Calculated properties

At the DFT (r2SCAN) level, CuAlHfS4 (space group Imma) (at 600 K) shows a cutoff frequency for 50% of the phonon heat transport of 38 cm⁻¹ and a cutoff frequency for 90% of the phonon heat transport of 128 cm⁻¹.
According to HISS, ordered Cs0.25Na0.25K0.5I (space group P2/m, monoclinic) has a softest optical mode frequency at q = 0 (negative if unstable) of 21.71 cm⁻¹.
At the DFT (r2SCAN) level, Cu4 Ga1 La2 Sn3 (space group P-4m2, tetragonal) shows a bandwidth of hyperbolic dispersion of 0.00 eV and an average interband ε₂ between 800 and 2500 nm of 23.
According to DFT (r2SCAN), CaCuSF (space group P4/nmm) has a net spin moment of 0.00 μB per atom.